CuAu-ordered copper aluminium disulphide / r²SCAN / unit-cell volume: 73.12 Å³ / number of formula units Z: 1 / volume per atom: 18.28 Å³
AlAsInP (P3m1) / SevenNet-0+D3(BJ) (machine-learned potential) / volume of the conventional unit cell: 96.21 Å³ / number of atoms in the cell: 4 / volume per atom: 24.05 Å³
C₂GeRe₄SiY₂ (Amm2) / PBE / conventional cell volume (20 atoms): 318.8 Å³
Cu2CaGeTe4 (Fmm2) / PBEsol / unit cell volume (Z = 4): 946.4 Å³ / volume per atom: 29.58 Å³